{"formula": "Rh3FeLa2As4", "sg": "P-4m2, #115", "xc": "r2SCAN", "avg. Bader charge (La) [e]": 1.59, "avg. Bader charge (Fe) [e]": 0.45, "avg. Bader charge (Rh) [e]": -0.57, "avg. Bader charge (As) [e]": -0.48}
{"formula": "VNbTi2", "sg": "F-43m, #216", "xc": "r2SCAN", "avg. Bader charge (Ti) [e]": 0.65, "avg. Bader charge (Nb) [e]": -0.89, "avg. Bader charge (V) [e]": -0.42}